Calculated properties

formula	symmetry	functional	result
SrCa₅Cd₃	#193	r2SCAN	cell volume V 596.0 Å³; number of formula units Z 2
Cs₃Ga₃Te₂S₄	#15	r2SCAN+rVV10	cell volume V 1620 Å³; number of atoms in the cell 48; volume per atom 33.76 Å³
RhSn	#189	r2SCAN	unit cell volume (Z = 3) 116.9 Å³
ScNbInC	#164	PBEsol	volume of the conventional unit cell (Z = 2) 133.0 Å³
Rb3K5Cl8	R-3m	r2SCAN+rVV10	conventional cell volume (hexagonal axes) 1539 Å³; number of atoms in the cell 48
CdZn₃SnO₆	#160	PBEsol	volume of the unit cell (hexagonal axes) 414.0 Å³; number of atoms in the cell 33
ScVO₂Br₂	#25	r2SCAN+U+rVV10	unit-cell volume 114.5 Å³; number of atoms in the cell 6; volume per atom 19.09 Å³
ZrRuSi	#189	r2SCAN	unit cell volume (9 atoms) 142.8 Å³; volume per atom 15.86 Å³
Y₂Ir₂Ga₃	#12	r2SCAN	cell volume 263.5 Å³; number of atoms in the cell 14; volume per atom 18.82 Å³
KWF7	R3	r2SCAN	unit cell volume (hexagonal axes, 27 atoms) 379.1 Å³
MgAg₂GeS₄	#121	PET-OMat-S (machine-learned potential)	unit-cell volume 366.2 Å³; number of atoms in the cell 16
AlB2-type ThNi₂	-	r2SCAN	volume of the unit cell 54.36 Å³; number of atoms in the cell 3
inverse spinel magnesium indium oxide	#74	r2SCAN+rVV10	volume of the conventional unit cell (Z = 4) 348.0 Å³
Y5Sn4	Pnma	PBEsol	conventional cell volume 979.2 Å³; number of formula units Z 4; volume per atom 27.20 Å³
Ta₆Al₇	#166	PBEsol	unit-cell volume (hexagonal axes) 620.5 Å³; number of formula units Z 3
Ga₃SiCP₂N	#6	r2SCAN	cell volume 120.1 Å³; number of formula units Z 1
LaScAl2O6	Fm-3m	PET-OMat-S (machine-learned potential)	unit-cell volume (40 atoms) 416.7 Å³; volume per atom 10.42 Å³
beryllium (Be)	#194	OFR2	unit cell volume (2 atoms) 15.92 Å³; volume per atom 7.960 Å³
ordered Hf₀.₅Zr₀.₅B₂	#191	PBEsol	unit-cell volume (6 atoms) 59.45 Å³
Sr₃CaSe₄	#65	PBEsol	cell volume V 457.8 Å³; number of formula units Z 2
Au₂ZnSb	#160	HISS+SOC	unit cell volume (hexagonal axes) 246.5 Å³; number of atoms in the cell 12
HgSnGePAs	#6	optB86b-vdW	volume of the conventional unit cell 124.7 Å³; number of atoms in the cell 5
Ga₂B₂SbP₃	#42	PET-OMat-S (machine-learned potential)	volume of the unit cell 560.7 Å³; number of atoms in the cell 32
In₄PbS₃	#139	PET-MAD-S 1.6 (machine-learned potential)	cell volume 392.1 Å³; number of formula units Z 2; volume per atom 24.50 Å³
Ga5Al3As8	Cm	r2SCAN	conventional cell volume (32 atoms) 729.7 Å³
GeBi₃SbSe₇	#156	rVV10	volume of the unit cell (12 atoms) 342.2 Å³; volume per atom 28.51 Å³
In₂AlN₃	#164	SCAN	volume of the unit cell 66.78 Å³; number of atoms in the cell 6
MgZrP2	R-3m	PET-OMAD-S (machine-learned potential)	cell volume (hexagonal axes) 222.9 Å³; number of atoms in the cell 12; volume per atom 18.58 Å³
TaV₆Mo₅	#65	r2SCAN	unit cell volume 348.0 Å³; number of atoms in the cell 24
cubic perovskite calcium stannate	#221	rigid-ion Morse (force field)	conventional cell volume 64.70 Å³; number of atoms in the cell 5
HfZrCdAg	P4mm	r2SCAN	cell volume V 83.13 Å³; number of atoms in the cell 4; volume per atom 20.78 Å³
rutile hafnium oxide	-	PBE	volume of the conventional unit cell (Z = 2) 77.37 Å³; volume per atom 12.89 Å³